Cu2PO4 (space group C2/c); r2SCAN+rVV10; calculated density 4.71 g/cm3; cohesive energy Ec 4.90 eV/atom
V4TcRu (space group Cmmm); r²SCAN; calculated density 8.38 g/cm3; cohesive energy Ec 5.60 eV/atom; DOS(EF) 0.593 per eV per atom
Bi2CuHf4S11Cl (space group P2_1/m, #11); r2SCAN+rVV10; calculated density 6.06 g/cm3; cohesive energy Ec 5.05 eV/atom
Y3GaO (space group Cmcm); r²SCAN; calculated density 5.55 g/cm3; energy above the convex hull of competing phases 36 meV atom⁻¹; cohesive energy Ec 5.19 eV/atom; DOS(EF) 0.50 per eV per atom
Ti3CSb (space group Cmcm, #63); r2SCAN+rVV10; calculated density 6.08 g/cm3; cohesive energy Ec 5.85 eV/atom; DOS(EF) 0.544 per eV per atom
Th3As4 (space group I-43d); r²SCAN; calculated density 9.37 g/cm3; energy above the convex hull of competing phases -115 meV atom⁻¹; cohesive energy Ec 5.74 eV/atom
magnesium manganese vanadium oxide MgMnV2O8 (space group C2/m, #12); r2SCAN+U; calculated density 3.68 g/cm3; energy above the convex hull of competing phases 20 meV atom⁻¹
rocksalt SrTe; r²SCAN; calculated density 4.74 g/cm3; energy above the convex hull of competing phases -337 meV atom⁻¹; cohesive energy Ec 4.07 eV/atom; vs experiment: density 4.83 g/cm³ (rock-salt), cohesive energy 165 kcal/mol
Ba3GeTe5 (space group I4/mcm, #140); r2SCAN+rVV10; calculated density 5.62 g/cm3; energy above the convex hull of competing phases 74 meV atom⁻¹; cohesive energy Ec 3.97 eV/atom
a-Sb57Te28Se15; r2SCAN+rVV10 (remark: a learned potential made the glass); mass density (ρ) 5.86 g/cm3
intermetallic ZnNi3 (space group I4/mmm, #139); PBEsol; calculated density 9.217 g/cm3; avg. NN distance rNN 2.477 angstrom; lattice parameter a 3.547 angstrom; cell parameter along the c axis 6.916 angstrom; average of the 12 shortest interatomic distances from the Zn site 2.487 angstrom
ordered ZnTe0.4S0.2Se0.4 (space group P1, #1), P1 order with 50% unlike pairs; r²SCAN; calculated density 5.293 g/cm3; avg. NN distance rNN 2.438 angstrom; lattice parameter a 7.086 angstrom; b-axis lattice constant 7.087 angstrom; cell parameter along the c axis 10.82 angstrom